{"formula": "NiCr2S2O10", "sg": "P-1", "xc": "PBE+U", "remark": "another spin order may be lower", "net magnetic moment [μB/formula unit]": 4.00}
{"formula": "magnetite (Fe3O4)", "sg": "Fd-3m", "xc": "DFT-r2SCAN", "net magnetic moment [μB/formula unit]": 4.00}